DFT results

Formula & Symmetry & Functional & Result \\
\hline
orthorhombic LaMgGa & Pnma & r2SCAN & conventional cell volume (12 atoms) 306.0 Å³ \\
hexagonal Ti₆ZnSn₂ & P-62m & HSE12s & unit cell volume (Z = 1) 160.6 Å³; volume per atom 17.85 Å³ \\